{"formula": "Mg3AlSn4", "sg": "Pmmm", "xc": "PET-MAD-S 1.6 (machine-learned potential)", "unit cell volume [Å³]": 182.1, "number of formula units Z": 1, "volume per atom [Å³]": 22.76}
{"formula": "Fe₂CuGe", "sg": "P3̄m1", "xc": "r²SCAN", "cell volume [Å³]": 887.0, "number of atoms in the cell": 72, "volume per atom [Å³]": 12.32}
{"formula": "C₁₆H₁₃N₃O₆S", "sg": "P1̄", "xc": "r²SCAN+rVV10", "unit cell volume [Å³]": 766.7, "number of atoms in the cell": 78}
{"formula": "Ba2ZnWO6", "sg": "R-3m", "xc": "r²SCAN", "cell volume (hexagonal axes, Z = 6) [Å³]": 839.3, "volume per atom [Å³]": 13.99}
{"formula": "YGaO₃", "sg": "R3̄c", "xc": "r²SCAN", "unit cell volume (hexagonal axes, 30 atoms) [Å³]": 328.8}
{"formula": "HfTiNi₂Si₂", "sg": "Amm2", "xc": "SevenNet-l3i5 (machine-learned potential)", "remark": "doubtful: it relaxed to a cell whose proportions differ from the given one's by over 8%", "unit cell volume [Å³]": 173.2, "number of formula units Z": 2}
{"formula": "YScAu2Ga2", "sg": "C2/m", "xc": "HSE", "unit cell volume [Å³]": 235.8, "number of formula units Z": 2}
{"formula": "Mg₃Lu", "sg": "Fm3̄m", "xc": "SOGGA", "unit cell volume (16 atoms) [Å³]": 371.2, "volume per atom [Å³]": 23.20}